## La2Pt2Bi (space group No. 127)
GGA-PBE results
unit-cell volume (Z = 2): 258.1 Å³
volume per atom: 25.81 Å³

## Co3Ni (space group Pmmn)
r²SCAN results
unit-cell volume (8 atoms): 84.72 Å³

## Ca2MnZn3Ge4 (space group No. 115)
r²SCAN results
unit-cell volume: 191.5 Å³
number of formula units Z: 1

## ScRuP (space group No. 189)
PET-OMat-S (machine-learned potential) results
unit-cell volume: 135.3 Å³
number of atoms in the cell: 9

## CsPdH3 (space group No. 194)
r²SCAN results
unit-cell volume (Z = 2): 181.1 Å³

## BaSO4 (space group I-42m)
r²SCAN results
unit-cell volume (12 atoms): 199.6 Å³

## Sc2WN4 (space group No. 70)
LDA results
unit-cell volume: 697.1 Å³
number of formula units Z: 8
volume per atom: 12.45 Å³

## Mg2ScNbO6 (space group Fm-3m)
GGA-PBEsol results
unit-cell volume (Z = 4): 495.7 Å³

## cadmium metasilicate (CdSiO3) (space group No. 62)
MACE-MPA-0 (machine-learned potential) results
unit-cell volume (20 atoms): 190.2 Å³

## wolframite-type nickel(II) molybdate (space group No. 13)
r2SCAN+U results
unit-cell volume (Z = 2): 127.6 Å³

## cesium monoxide (Cs2O) (space group No. 162)
r2SCAN+rVV10 results
unit-cell volume (Z = 3): 287.8 Å³

## SrTl2 (space group No. 194)
optB86b-vdW results
unit-cell volume (6 atoms): 187.6 Å³